Simulation summary

According to HSE06+D3, Ca₄Cd₅O₈(OH)F (space group #164) has a volume of the conventional unit cell of 499.6 Å³, a number of formula units Z of 2 and a volume per atom of 12.49 Å³.
At the EAM (force field) level, Fe₅Co₂Ni intermetallic (space group #35) shows a volume of the conventional unit cell (16 atoms) of 184.2 Å³.
At the r2SCAN+rVV10 level, Rb2GeBr6 (space group P-3m1) shows a volume of the conventional unit cell (9 atoms) of 284.6 Å³ and a volume per atom of 31.62 Å³.
At the HSE level, thallium(I) telluride (space group #164) shows a volume of the conventional unit cell of 113.1 Å³ and a number of atoms in the cell of 3.
At the EAM (force field) level, Co₃AgCu₄ intermetallic (space group #10) shows a volume of the conventional unit cell of 99.21 Å³ and a number of formula units Z of 1.
At the HISS+SOC level, InAlP2 (space group P-4m2) shows a volume of the conventional unit cell (8 atoms) of 181.0 Å³.
At the GGA-PBE level, Mn₂CuCoSn₂ intermetallic (space group #187) shows a volume of the conventional unit cell of 92.78 Å³ and a number of formula units Z of 1.
At the GGA-PBEsol level, zirconium indium nitride (Zr₃InN) (space group #221) shows a volume of the conventional unit cell (5 atoms) of 89.28 Å³.